DFT results

Calculations on tetragonal Ni$_4$HoAs$_2$ [#136] with r2SCAN yield a reflectance at a wavelength of 450 nm of 44 %, a reflectance at a wavelength of 550 nm of 47 %, a reflectance at a wavelength of 633 nm of 53 % and a reflectance at a wavelength of 650 nm of 53 %.

Calculations on hexagonal ZnAuZr [#187] with r2SCAN yield a reflectance at a wavelength of 450 nm of 56 %, a reflectance at a wavelength of 550 nm of 59 %, a reflectance at a wavelength of 633 nm of 61 % and a reflectance at a wavelength of 650 nm of 61 %.

With r2SCAN, we obtain for orthorhombic Mo$_5$V$_6$As [#71] a reflectance at a wavelength of 450 nm of 59 %, a reflectance at a wavelength of 550 nm of 58 %, a reflectance at a wavelength of 633 nm of 61 % and a reflectance at a wavelength of 650 nm of 61 %.

With r2SCAN, we obtain for cubic Pd$_3$Hf [#221] a reflectance at a wavelength of 450 nm of 63 %, a reflectance at a wavelength of 550 nm of 61 %, a reflectance at a wavelength of 633 nm of 56 % and a reflectance at a wavelength of 650 nm of 55 %.

Calculations on La3Ga [Pm-3m] with r2SCAN yield a reflectance at a wavelength of 450 nm of 68 %, a reflectance at a wavelength of 550 nm of 71 %, a reflectance at a wavelength of 633 nm of 69 % and a reflectance at a wavelength of 650 nm of 68 %.

Calculations on hexagonal Zn$_3$Pd$_2$Sc [#191] with r2SCAN yield a reflectance at a wavelength of 450 nm of 46 %, a reflectance at a wavelength of 550 nm of 43 %, a reflectance at a wavelength of 633 nm of 58 % and a reflectance at a wavelength of 650 nm of 59 %.

Calculations on C15 Pt$_2$Gd with r2SCAN yield a reflectance at a wavelength of 450 nm of 62 %, a reflectance at a wavelength of 550 nm of 58 %, a reflectance at a wavelength of 633 nm of 60 % and a reflectance at a wavelength of 650 nm of 60 %.

With r2SCAN, we obtain for tetragonal Ga$_2$IrRuCa [#129] a reflectance at a wavelength of 450 nm of 56 %, a reflectance at a wavelength of 550 nm of 62 %, a reflectance at a wavelength of 633 nm of 64 % and a reflectance at a wavelength of 650 nm of 65 %.

Calculations on Ti5B6 [Cmmm] with r2SCAN yield a reflectance at a wavelength of 450 nm of 48 %, a reflectance at a wavelength of 550 nm of 47 %, a reflectance at a wavelength of 633 nm of 46 % and a reflectance at a wavelength of 650 nm of 46 %.

With r2SCAN, we obtain for MgIr5Al4 [P4/mmm] a reflectance at a wavelength of 450 nm of 43 %, a reflectance at a wavelength of 550 nm of 46 %, a reflectance at a wavelength of 633 nm of 48 % and a reflectance at a wavelength of 650 nm of 48 %.

With r2SCAN, we obtain for Hf2NiSi2 [P4/mbm] a reflectance at a wavelength of 450 nm of 45 %, a reflectance at a wavelength of 550 nm of 49 %, a reflectance at a wavelength of 633 nm of 56 % and a reflectance at a wavelength of 650 nm of 57 %.

With r2SCAN, we obtain for monoclinic CuLa$_2$PN [#11] a reflectance at a wavelength of 450 nm of 35 %, a reflectance at a wavelength of 550 nm of 30 %, a reflectance at a wavelength of 633 nm of 31 % and a reflectance at a wavelength of 650 nm of 32 %.

With r2SCAN, we obtain for orthorhombic Zn$_6$AuPd$_5$ [#65] a reflectance at a wavelength of 450 nm of 46 %, a reflectance at a wavelength of 550 nm of 56 %, a reflectance at a wavelength of 633 nm of 67 % and a reflectance at a wavelength of 650 nm of 69 %.

Calculations on rhombohedral Ga$_4$Rh$_2$RuY [#166] with r2SCAN yield a reflectance at a wavelength of 450 nm of 49 %, a reflectance at a wavelength of 550 nm of 48 %, a reflectance at a wavelength of 633 nm of 53 % and a reflectance at a wavelength of 650 nm of 54 %.

Calculations on hexagonal GaPdNb [#194] with r2SCAN yield a reflectance at a wavelength of 450 nm of 52 %, a reflectance at a wavelength of 550 nm of 58 %, a reflectance at a wavelength of 633 nm of 60 % and a reflectance at a wavelength of 650 nm of 60 %.

Calculations on orthorhombic CoMg$_4$La [#51] with r2SCAN yield a reflectance at a wavelength of 450 nm of 56 %, a reflectance at a wavelength of 550 nm of 61 %, a reflectance at a wavelength of 633 nm of 61 % and a reflectance at a wavelength of 650 nm of 61 %.

With r2SCAN, we obtain for tetragonal Pt$_2$MnSc [#139] a reflectance at a wavelength of 450 nm of 41 %, a reflectance at a wavelength of 550 nm of 52 %, a reflectance at a wavelength of 633 nm of 57 % and a reflectance at a wavelength of 650 nm of 57 %.

With r2SCAN, we obtain for orthorhombic InAu$_2$Ba$_4$ [#65] a reflectance at a wavelength of 450 nm of 37 %, a reflectance at a wavelength of 550 nm of 40 %, a reflectance at a wavelength of 633 nm of 52 % and a reflectance at a wavelength of 650 nm of 55 %.

With r2SCAN, we obtain for cubic GaIrRuGe [#216] a reflectance at a wavelength of 450 nm of 50 %, a reflectance at a wavelength of 550 nm of 46 %, a reflectance at a wavelength of 633 nm of 47 % and a reflectance at a wavelength of 650 nm of 48 %.

With r2SCAN, we obtain for rhombohedral Al$_7$Cu$_2$Ca$_3$ [#166] a reflectance at a wavelength of 450 nm of 60 %, a reflectance at a wavelength of 550 nm of 60 %, a reflectance at a wavelength of 633 nm of 61 % and a reflectance at a wavelength of 650 nm of 62 %.

Calculations on NiAuBi [F-43m] with r2SCAN yield a reflectance at a wavelength of 450 nm of 55 %, a reflectance at a wavelength of 550 nm of 66 %, a reflectance at a wavelength of 633 nm of 62 % and a reflectance at a wavelength of 650 nm of 62 %.

Calculations on tetragonal SnMg$_7$ [#139] with r2SCAN yield a reflectance at a wavelength of 450 nm of 82 %, a reflectance at a wavelength of 550 nm of 82 %, a reflectance at a wavelength of 633 nm of 83 % and a reflectance at a wavelength of 650 nm of 83 %.

With r2SCAN, we obtain for cubic GaFeMnTi [#216] a reflectance at a wavelength of 450 nm of 46 %, a reflectance at a wavelength of 550 nm of 45 %, a reflectance at a wavelength of 633 nm of 53 % and a reflectance at a wavelength of 650 nm of 52 %.

Calculations on Ti2VAuN [P4/mmm] with r2SCAN yield a reflectance at a wavelength of 450 nm of 55 %, a reflectance at a wavelength of 550 nm of 57 %, a reflectance at a wavelength of 633 nm of 53 % and a reflectance at a wavelength of 650 nm of 53 %.

Calculations on MoPt6Zn [P4/mmm] with r2SCAN yield a reflectance at a wavelength of 450 nm of 70 %, a reflectance at a wavelength of 550 nm of 67 %, a reflectance at a wavelength of 633 nm of 67 % and a reflectance at a wavelength of 650 nm of 67 %.

Calculations on tetragonal Al$_2$Rh$_2$NiCrTi$_2$ [#115] with r2SCAN yield a reflectance at a wavelength of 450 nm of 47 %, a reflectance at a wavelength of 550 nm of 50 %, a reflectance at a wavelength of 633 nm of 53 % and a reflectance at a wavelength of 650 nm of 53 %.

Calculations on orthorhombic Ir$_4$RhY$_2$B$_4$ [#69] with r2SCAN yield a reflectance at a wavelength of 450 nm of 47 %, a reflectance at a wavelength of 550 nm of 51 %, a reflectance at a wavelength of 633 nm of 50 % and a reflectance at a wavelength of 650 nm of 50 %.

With r2SCAN, we obtain for orthorhombic Al$_4$Ga$_4$La$_3$ [#71] a reflectance at a wavelength of 450 nm of 54 %, a reflectance at a wavelength of 550 nm of 55 %, a reflectance at a wavelength of 633 nm of 56 % and a reflectance at a wavelength of 650 nm of 56 %.

With r2SCAN, we obtain for tetragonal Sn$_2$PdBaGe [#107] a reflectance at a wavelength of 450 nm of 57 %, a reflectance at a wavelength of 550 nm of 57 %, a reflectance at a wavelength of 633 nm of 53 % and a reflectance at a wavelength of 650 nm of 52 %.

Calculations on rhombohedral ErHCl [#166] with r2SCAN+rVV10 yield a reflectance at a wavelength of 450 nm of 27 %, a reflectance at a wavelength of 550 nm of 33 %, a reflectance at a wavelength of 633 nm of 27 % and a reflectance at a wavelength of 650 nm of 26 %.

With r2SCAN, we obtain for orthorhombic Ni$_4$La$_3$Ca$_3$ [#38] a reflectance at a wavelength of 450 nm of 54 %, a reflectance at a wavelength of 550 nm of 58 %, a reflectance at a wavelength of 633 nm of 58 % and a reflectance at a wavelength of 650 nm of 58 %.

With r2SCAN+rVV10, we obtain for cubic Sr$_4$P$_3$ [#220] a reflectance at a wavelength of 450 nm of 32 %, a reflectance at a wavelength of 550 nm of 19 %, a reflectance at a wavelength of 633 nm of 15 % and a reflectance at a wavelength of 650 nm of 14 %.